Simulation summary

Ni2SnO4 (Fd-3m, no. 227) by r²SCAN+U → volume of the conventional unit cell 625.0 Å³, number of formula units Z 8
Ti4NiRh (P4/mmm) by PET-OMAD-S (machine-learned potential) → volume of the conventional unit cell (Z = 1) 86.77 Å³, volume per atom 14.46 Å³